First-principles data

Calculations on Ca2Cu3Ga (P63/mmc) with r2SCAN meta-GGA yield an electronic density of states at the Fermi level N(E<sub>F</sub>) of 0.44 per eV per atom.
With r2SCAN meta-GGA, we obtain for tetragonal SrNi<sub>4</sub>Sn<sub>2</sub> (I4/mcm, No. 140) an electronic density of states at the Fermi level N(E<sub>F</sub>) of 0.66 per eV per atom.
With r2SCAN meta-GGA, we obtain for rhombohedral YRhGe<sub>2</sub> (R-3m, No. 166) an electronic density of states at the Fermi level N(E<sub>F</sub>) of 0.42 per eV per atom.
With r2SCAN meta-GGA, we obtain for tetragonal Ti<sub>3</sub>NiZn<sub>2</sub> (P4/mmm, No. 123) an electronic density of states at the Fermi level N(E<sub>F</sub>) of 0.43 per eV per atom.
With r2SCAN meta-GGA, we obtain for tetragonal Sr<sub>2</sub>PdCuN (P4/mmm, No. 123) an electronic density of states at the Fermi level N(E<sub>F</sub>) of 0.18 per eV per atom.
Calculations on orthorhombic Sc<sub>3</sub>CuC<sub>4</sub> (Immm, No. 71) with r2SCAN meta-GGA yield an electronic density of states at the Fermi level N(E<sub>F</sub>) of 0.32 per eV per atom.
With r2SCAN meta-GGA, we obtain for YNi2Ga2 (P4/nmm) an electronic density of states at the Fermi level N(E<sub>F</sub>) of 0.63 per eV per atom.
Calculations on V2Pd9In (P4/mmm) with r2SCAN meta-GGA yield an electronic density of states at the Fermi level N(E<sub>F</sub>) of 0.53 per eV per atom.
With r2SCAN+rVV10, we obtain for nevskite (BiSe) (P-3m1, No. 164) an electronic density of states at the Fermi level N(E<sub>F</sub>) of 0.057 per eV per atom.
Calculations on orthorhombic CsCeCoSe<sub>3</sub> (Cmcm, No. 63) with r2SCAN+rVV10 yield an electronic density of states at the Fermi level N(E<sub>F</sub>) of 0.41 per eV per atom.
With r2SCAN meta-GGA, we obtain for tetragonal Sr<sub>2</sub>Pd<sub>3</sub>AgGa<sub>4</sub> (P-4m2, No. 115) an electronic density of states at the Fermi level N(E<sub>F</sub>) of 0.49 per eV per atom.
Calculations on monoclinic Ni<sub>3</sub>SnSe<sub>4</sub> (C2, No. 5) with r2SCAN meta-GGA yield an electronic density of states at the Fermi level N(E<sub>F</sub>) of 0.34 per eV per atom.